r2SCAN+rVV10 predicts that C16H28N2O5 in P1 has an electron mass (at 26° from a) of 6.2 m_e, an electron mass (at 16° from [110]) of 21 m_e and an electron mass (at 6° from c) of 32 m_e.
r2SCAN+rVV10 gives C9H11ClN6O2 in P21, No. 4 an electron mass (along b) of 1.5 m_e and an electron mass (along a) of 41 m_e.
DFT-r2SCAN predicts that AgCuCdSiS4 in I-4, No. 82 has an electron mass (in the ab plane) of 0.21 m_e and an electron mass (along c) of 0.27 m_e.
DFT-r2SCAN predicts that CsRh5Se8 in C2/m, No. 12 has an electron mass (at 22° from [101]) of 0.53 m_e, an electron mass (along b) of 0.92 m_e and an electron mass (at 19° from [10−1]) of 45 m_e.
r2SCAN+rVV10 gives Rb2CuIrCl6 in P-3m1, No. 164 an electron mass (in the ab plane) of 0.98 m_e and an electron mass (along c) of 3.6 m_e.
r2SCAN+rVV10 predicts that PbEuI4 in C2/m, No. 12 has an electron mass (along b) of 0.24 m_e, an electron mass (at 4° from the normal to the ab plane) of 0.71 m_e and an electron mass (at 4° from a) of 1.8 m_e.
DFT-r2SCAN gives Li3PmSc2S6 in C2/m, No. 12 an electron mass (along b) of 0.53 m_e, an electron mass (at 2° from the normal to the bc plane) of 0.58 m_e and an electron mass (at 2° from c) of 0.76 m_e.
r2SCAN+rVV10 gives C8H4FNO2 in P21/c, No. 14 an electron mass (along a) of 7.2 m_e, an electron mass (along c) of 21 m_e and an electron mass (along b) of 24 m_e.
DFT-r2SCAN gives SrMgHgF6 in P-31c, No. 163 an electron mass (in the ab plane) of 0.71 m_e and an electron mass (along c) of 0.86 m_e.
r2SCAN+rVV10 gives K3In2I5 in C2/m, No. 12 an electron mass (along b) of 0.31 m_e, an electron mass (at 3° from a) of 0.99 m_e and an electron mass (at 3° from the normal to the ab plane) of 8.2 m_e.
r2SCAN+rVV10 gives Ca2AcUS6 in R3, No. 146 an electron mass (in the ab plane) of 9.0 m_e.
DFT-r2SCAN gives K2VPN4 in I-4, No. 82 an electron mass (in the ab plane) of 2.7 m_e and an electron mass (along c) of 2.5 m_e.